Ca₃MnI₈ (R-3m, no. 166) by r2SCAN+U+rVV10 -> volume of the conventional unit cell (hexagonal axes) 1400 Å³, number of formula units Z 3
spinel LiV₂O₄ by r²SCAN -> volume of the conventional unit cell 555.5 Å³, number of atoms in the cell 56
CaErInCl₆ (P-31c, no. 163) by r2SCAN+rVV10 -> unit cell volume (Z = 2) 549.4 Å³
CaMgC3 (Pmn21) by GGA-PBEsol -> unit cell volume 143.6 Å³, number of formula units Z 2, volume per atom 14.36 Å³
Ag₄CuIn₃ (P3m1, no. 156) by SevenNet-0 (machine-learned potential) -> unit cell volume 159.6 Å³, number of formula units Z 1, volume per atom 19.95 Å³
Sc₆In₃PN₂ (C2/m, no. 12) by r2SCAN+SOC -> unit cell volume (Z = 2) 447.4 Å³
Pb₇ZnGa₁₆Te₁₆Se₁₆ (P1, no. 1) by HSEsol -> unit-cell volume 1606 Å³, number of atoms in the cell 56, volume per atom 28.68 Å³
TaNbIn₂Se₄ (P-6m2, no. 187) by MACE-MPA-0 (machine-learned potential) -> unit cell volume 388.5 Å³, number of atoms in the cell 16, volume per atom 24.28 Å³
Sc₄Ir₃ (R-3m, no. 166) by PET-OMat-S (machine-learned potential) -> cell volume (hexagonal axes, 21 atoms) 396.7 Å³
V₃Al (P4/mmm, no. 123) by r2SCAN+rVV10 -> volume of the conventional unit cell 54.31 Å³, number of formula units Z 1
KOsBeH₇ (C222₁, no. 20) by r²SCAN -> cell volume 916.0 Å³, number of atoms in the cell 80, volume per atom 11.45 Å³
Al₂RuCu (Fm-3m, no. 225) by LDA -> unit cell volume (Z = 4) 204.3 Å³